Simulation summary

- Ga$_{2}$InAsP$_{2}$ (space group Imm2, orthorhombic): r2SCAN+rVV10 averaged effective mass of the heavier carrier type (electron or hole) 0.29 m_e
- PbBaO$_{2}$ (space group C2/c, monoclinic): DFT-r2SCAN averaged effective mass of the heavier carrier type (electron or hole) 1.07 m_e
- PbBaS$_{2}$ (space group Pm, monoclinic): r2SCAN+rVV10 averaged effective mass of the heavier carrier type (electron or hole) 0.43 m_e
- Hg$_{7}$As$_{6}$O$_{18}$ (space group R32, rhombohedral): DFT-r2SCAN averaged effective mass of the heavier carrier type (electron or hole) 4.50 m_e
- HfHgTl$_{2}$Se$_{4}$ (space group C2/c, monoclinic): DFT-r2SCAN averaged effective mass of the heavier carrier type (electron or hole) 0.58 m_e